Simulation summary

Calculations on trigonal Ca$_{6}$ClI$_{2}$N$_{3}$ (space group P$\bar{3}$m1) with HSE06 yield a computed least direct gap of 3.49 eV, a computed band gap with spin-orbit coupling of 3.12 eV and a computed least direct gap with spin-orbit coupling of 3.26 eV. Calculations on tetragonal AgAsCuS$_{4}$ (space group I$\bar{4}$) with r2SCAN yield a formation energy of -0.11 eV per atom.